Calculations on triclinic TlCdFe2Cl8 [P1, #1] with r2SCAN+U+rVV10 yield a net spin moment (with spin-orbit coupling) of 1.00 μB per formula unit.

With r2SCAN, we obtain for rhombohedral Np3CmO8 [R-3m, #166] a hole mass (in the ab plane) of 5.4 m_e.